{"formula": "TiNiPd2", "sg": "Cmcm", "xc": "DFT (r2SCAN)", "unit cell volume [Å³]": 439.7, "number of formula units Z": 8}
{"formula": "NaI", "sg": "Fm-3m", "xc": "rev-vdW-DF2", "unit cell volume (Z = 4) [Å³]": 267.3}
{"formula": "RbI2", "sg": "P21/c", "xc": "r2SCAN+rVV10", "unit cell volume (12 atoms) [Å³]": 588.8}
{"formula": "silver platinum selenide AgPt₂Se₄", "sg": "P2/m", "xc": "r2SCAN+rVV10", "unit cell volume [Å³]": 308.3, "number of formula units Z": 2}